First-principles data

With r2SCAN, we obtain for Pd13Cu2 (space group P-1) a site moments (Cu) of 0.05 μB. With r2SCAN+rVV10 with HSE06 band edges, we obtain for Au(111) in contact with SrO(001) (rock salt structure) an electron barrier of 3.16 eV.